First-principles data

[r2SCAN+rVV10] BeHAsO₄·H₂O (P1, triclinic): volume of the conventional unit cell (Z = 1) = 102.1 Å³
[LDA] PbSnSeTe (Pmm2, orthorhombic): volume of the conventional unit cell = 120.1 Å³, number of formula units Z = 1
[PBE+D3] CdCl₂ (cadmium chloride) (R3̄m, rhombohedral): volume of the conventional unit cell (hexagonal axes) = 227.4 Å³, number of formula units Z = 3
[r²SCAN] Pd₂CaO₄ (I4₁/a, tetragonal): volume of the conventional unit cell (Z = 4) = 339.9 Å³, volume per atom = 12.14 Å³
[GGA-PBEsol] Mg₄KSb₃ (R3̄m, rhombohedral): volume of the conventional unit cell (hexagonal axes, Z = 3) = 717.8 Å³
[r²SCAN] InNb₆Si (Pmna, orthorhombic): volume of the conventional unit cell (16 atoms) = 283.2 Å³, volume per atom = 17.70 Å³
[MACE-MPA-0 (machine-learned potential)] CoTa₂ (I4/mcm, tetragonal): volume of the conventional unit cell = 187.4 Å³, number of formula units Z = 4
[r²SCAN] Ga₈CuCoRh₆ (I4/mmm, tetragonal): volume of the conventional unit cell = 426.6 Å³, number of formula units Z = 2
[r2SCAN+rVV10] Cs3(PF6)2Br (R-3c): volume of the conventional unit cell (hexagonal axes) = 2163 Å³, number of atoms in the cell = 108
[GGA-PBEsol] BeCN₂ (I4̄2d, tetragonal): volume of the conventional unit cell = 299.1 Å³, number of formula units Z = 8
[r²SCAN] AgBa₂NaH₆ (Fm3̄m, cubic): volume of the conventional unit cell = 586.4 Å³, number of formula units Z = 4
[PET-OMAD-S (machine-learned potential)] In₆AsSb₅ (Pmm2, orthorhombic): volume of the conventional unit cell = 401.8 Å³, number of formula units Z = 1
[LDA] CdO (Fm-3m): volume of the conventional unit cell = 100.5 Å³, number of atoms in the cell = 8
[r2SCAN+rVV10] Sn₂InMnS₅ (P2₁, monoclinic): volume of the conventional unit cell = 432.9 Å³, number of atoms in the cell = 18
[GGA-PBE] ZnHF (F4̄3m, cubic): volume of the conventional unit cell (12 atoms) = 121.8 Å³
[r²SCAN] Sn₃FeTc₂ (Cmmm, orthorhombic): volume of the conventional unit cell (Z = 2) = 238.4 Å³
[PBE+U] La4CuFe3O12 (P-1): volume of the conventional unit cell (20 atoms) = 247.6 Å³
[MACE-MPA-0 (machine-learned potential)] Ni₃CoHf₄Si₄ (Pm, monoclinic): volume of the conventional unit cell = 176.2 Å³, number of atoms in the cell = 12
[PET-OMat-S (machine-learned potential)] PtRh₂YB (P4/mmm, tetragonal): volume of the conventional unit cell = 75.81 Å³, number of formula units Z = 1, volume per atom = 15.16 Å³
[GGA-PBEsol] CuAgSr (I4̄m2, tetragonal): volume of the conventional unit cell (Z = 4) = 286.0 Å³
[revPBE] BiNbNa₂O₆ (R3̄, rhombohedral): volume of the conventional unit cell (hexagonal axes) = 402.0 Å³, number of formula units Z = 3
[HSE] B2 IrY: volume of the conventional unit cell (Z = 1) = 40.36 Å³
[r²SCAN] Ag2SrSnCl6 (R3): volume of the conventional unit cell (hexagonal axes, Z = 3) = 831.4 Å³
[PET-OMat-S (machine-learned potential)] Pb₂CaNBi (P4/mmm, tetragonal): volume of the conventional unit cell = 129.8 Å³, number of atoms in the cell = 5
[PET-OMat-S (machine-learned potential)] Al₂LaGe₂ (P3̄m1, trigonal): volume of the conventional unit cell = 113.8 Å³, number of formula units Z = 1
[r²SCAN] MoOs5Si4 (P4mm): volume of the conventional unit cell = 131.2 Å³, number of formula units Z = 1, volume per atom = 13.12 Å³
[r2SCAN+D3(BJ)] VPd2Zn (P4/mmm): volume of the conventional unit cell = 54.61 Å³, number of formula units Z = 1
[r²SCAN] Cd2TeS (Pna21): volume of the conventional unit cell = 479.0 Å³, number of atoms in the cell = 16, volume per atom = 29.94 Å³
[r2SCAN-L] NiCuLaP₂ (I4̄m2, tetragonal): volume of the conventional unit cell (Z = 2) = 165.7 Å³
[r2SCAN+rVV10] PdGeS₄ (C2/m, monoclinic): volume of the conventional unit cell = 230.0 Å³, number of formula units Z = 2
[HSE] tetragonal molybdenum dioxide: volume of the conventional unit cell = 67.68 Å³, number of atoms in the cell = 6
[GGA-PBEsol] Al₆Ga₂Co (Immm, orthorhombic): volume of the conventional unit cell = 304.6 Å³, number of formula units Z = 2, volume per atom = 16.92 Å³